Simulation summary

crystal  space group  theory  result
CSn2V6  P-3m1  PBEsol  total spin moment 0.00 μB/formula unit
Ca3IrO5  P4/mmm  r2SCAN  magnetic moment 0.00 μB per formula unit
CoLi2Mn3O8  R3m  PBE+U  total spin moment per formula unit 6.00 μB
Cd4O5Zn  R3m  r2SCAN  magnetic moment per formula unit 0.00 μB
CoLuNi3P2  Pmn21  r2SCAN  total spin moment per formula unit 0.00 μB
Hg-1223 (Ba2Ca2Cu3HgO8)  -  r2SCAN  net magnetic moment 0.00 μB/formula unit
Ni2Se3Tl  R-3m  PBE  magnetic moment 0.00 μB/formula unit
Br4K2Ni  I4/mmm  LDA  total magnetic moment per formula unit 0.42 μB